DFT results

Sn5TeSe4 in C2/m, no. 12, negative charge carriers (e⁻) by r2SCAN+SOC (remark: The undoped crystal's own electrons and holes change the coefficient by 10 μV/K or more up to 10¹⁸ per cm³ at 300 K, up to 10¹⁹ at 600 K and up to 10²⁰ at 900 K, and the second set's often at heavier doping and lower temperature too. Those values hang on the gap, and on giving electrons and holes the same relaxation time. r2SCAN usually makes a gap too narrow. HSE06 gives these bands a gap of 0.14 eV) => highest power factor over relaxation time (300 K) 25 ×10¹⁰ W/(m K² s), highest power factor over relaxation time (600 K) 51 ×10¹⁰ W/(m K² s), highest power factor over relaxation time (900 K) 77 ×10¹⁰ W/(m K² s)
double perovskite Ba2HoNbO6, p-type carriers by HSE => highest power factor over relaxation time (300 K) 35 ×10¹⁰ W/(m K² s), highest power factor over relaxation time (600 K) 63 ×10¹⁰ W/(m K² s), highest power factor over relaxation time (900 K) 79 ×10¹⁰ W/(m K² s)